{"compound": "RbYO2", "space_group": "R-3m", "method": "DFT-r2SCAN", "rms displacement along one axis at 298 K (Rb) [Å]": 0.106, "rms displacement along one axis at 298 K (Y) [Å]": 0.067, "rms displacement along one axis at 298 K (O) [Å]": 0.081}
{"compound": "Zr4Cu3Ga", "space_group": "Pmm2", "method": "DFT-r2SCAN", "mean Bader basin volume (Zr) [Å³]": 16.5, "mean Bader basin volume (Cu) [Å³]": 18.8, "mean Bader basin volume (Ga) [Å³]": 20.7}
{"compound": "Mg2CdSe3", "space_group": "Cc", "system": "(33-1) surface, ending in Mg2CdSe3 over Mg2CdSe3, from the bulk band edges", "method": "r²SCAN+rVV10", "surface electron affinity [eV]": 3.96}
{"compound": "CeRu2Ge2", "space_group": "I4/mmm", "method": "DFT-r2SCAN", "electrons per atom (filled shells, Ge 4s)": 1.3, "band centre from the Fermi level (filled shells, Ge 4s) [eV]": -9.22, "electrons per atom (filled shells, Ge 4p)": 2.7, "band centre from the Fermi level (filled shells, Ge 4p) [eV]": -3.38}
{"compound": "PdAuIn4", "space_group": "P4/mmm", "method": "optB88-vdW", "energy of formation [eV/atom]": -0.29}
{"compound": "Rb2CdZn5O7", "space_group": "Pmn2_1", "system": "start: r²SCAN", "method": "G0W0@r²SCAN", "least direct gap by G0W0 from r2SCAN [eV]": 2.67, "excess of the least direct gap over the band gap by G0W0 from r2SCAN [eV]": 0.00}
{"compound": "Al5PAs2Sb2", "space_group": "I-4m2", "method": "DFT-r2SCAN", "transverse speed of sound in a polycrystal [km/s]": 3.283, "elastic Debye temperature [K]": 372.0}
{"compound": "PbS (100) on KN3 (001)", "method": "r²SCAN+rVV10 with HSE06 band edges", "valence offset (film less substrate) [eV]": 2.54}
{"compound": "hexagonal perovskite Ba5Ta4O15", "method": "DFT-r2SCAN", "bulk modulus [GPa]": 127}
{"compound": "defect chalcopyrite ZnAl2Te4", "method": "fully quasi-harmonic phonons in HSE06 (with r²SCAN's k-mesh correction)", "mean linear thermal expansion at 300 K in the full quasi-harmonic approximation by HSE06 [10⁻⁶/K]": 9.0}
{"compound": "CoIr6Ga5", "space_group": "Immm", "method": "DFT-r2SCAN", "magnetisation [T]": 0.18, "spin polarisation at Fermi level [%]": 15}
{"compound": "amorphous GeO2", "system": "Co on Ge's site", "method": "DFT-HSE06", "remark": "this method missed its lab check; a learned potential made the glass; often inside a band", "standard deviation over sites of the vertical level above valence band (charge 0 to +1) [eV]": 0.06, "standard deviation over sites of the vertical level above valence band (charge -1 to -2) [eV]": 0.19}